Si3CGe2 (I-4m2) by BLYP → volume of the conventional unit cell 221.4 Å³, number of atoms in the cell 12
Zn12SbAs7O24 (#1) by r2SCAN meta-GGA → volume of the conventional unit cell 685.4 Å³, number of atoms in the cell 44